I-42d CuInSe2(110) on I-42d CuGaTe2(110) was studied in r2SCAN+rVV10, where its work of separation equals 1.02 J/m², its shortest distance across equals 2.40 Å and its interface dipole equals 0.16 eV. Within r2SCAN+rVV10, trigonal Te(10-10)/tetragonal PbClF(001) is found to have a work of separation of 0.216 J/m², a shortest distance across of 3.38 Å and an interface dipole of -0.0629 eV.